Computed values

rVV10 gives trigonal Mo$_2$Re$_2$S$_3$Te$_5$ (space group P3m1) a unit cell volume of 278.6 Å³, a number of formula units Z of 1 and a volume per atom of 23.21 Å³.

GGA-PBEsol predicts that cubic perovskite O$_3$SnTi has a unit cell volume (Z = 1) of 59.30 Å³.

HISS predicts that orthorhombic Ag$_2$Te (silver telluride) (space group P2$_1$2$_1$2$_1$) has a unit cell volume of 281.9 Å³ and a number of atoms in the cell of 12.

PET-OMat-S (machine-learned potential) predicts that Fe10MnCo (space group P-1) has a unit cell volume of 136.3 Å³ and a number of formula units Z of 1.